Simulation summary

Within r²SCAN, the Al–InGaP₂(001) interface is found to have an interfacial energy γ of 0.26 J/m².

trigonal CsI₆MnSc (P312) was studied in PBEsol+SOC, where its maximum atom-resolved spin moment equals 4.306 Bohr magnetons and its largest magnitude of the atomic orbital moment μ_L equals 0.029 Bohr magnetons.

Within r²SCAN, α-GaO₄P is found to have a crystallographic density D_x of 3.56 g/cm3, an energy relative to the most stable decomposition products of -59 meV/atom and a cohesive energy of the solid of 5.21 eV/atom. Experiment gives it a density of 3.567 g/cm³ (trigonal).

orthorhombic Be₂Br₆Mn (Ibam) was studied in r2SCAN+U+rVV10, where its conduction-band effective mass along b equals 15 m_0, its electron m* (∥ c) equals 18 m_0 and its electron m* (∥ a) equals 23 m_0.